Simulation summary

According to r²SCAN+rVV10, a HfSi₂(010) (Cmcm)/AgCuS(010) (Cmcm) junction (remark: this method failed a lab check: work of separation) has a W_sep of 2.19 J m⁻².

According to r²SCAN+U shifted to the HSE06 gap, ZrVO₄ (space group Cmmm) has an index of refraction along a at a wavelength of 589 nm of 2.44, a refractive index at 589 nm for light polarized along b of 2.29 and a refractive index for 589 nm light polarised parallel to the c-axis of 2.48.

According to r²SCAN with HSE06 band edges, F on S's site in Ag8GeS6 (space group Pna21) (site 4a at 0.24 0.73 0.11, in the growth that favours it most) has an energy of defect formation with the Fermi level at the gap centre of 0.40 eV.

According to r²SCAN+rVV10, SbTeSe₄ (space group P2/m) has an unscreened Drude ħω_p of 2.63 eV, a smallest principal value of unscreened ħω_p of 2.45 eV, a lowest volume plasmon energy Ep of 7.62 eV, an interband absorption onset energy of 0.41 eV, a fraction of incident sunlight absorbed by an opaque specimen of 56 % and a light transmittance τv of a 10 nm layer of 19 %.